Calculated properties

With PBE, we obtain for RbCuO (space group Cmcm, orthorhombic) a theoretical energy gap of 1.12 eV.